{"formula": "Cl₄H₂O₂Rb₂Se", "sg": "Cmc2₁, orthorhombic", "case": "holes", "xc": "r²SCAN + SOC", "Seebeck coefficient at 300 K (doping 1e+18 per cm³) [μV/K]": 618, "Seebeck coefficient at 300 K (doping 1e+19 per cm³) [μV/K]": 421, "Seebeck coefficient at 300 K (doping 1e+20 per cm³) [μV/K]": 232, "Seebeck coefficient at 300 K (doping 1e+21 per cm³) [μV/K]": 83}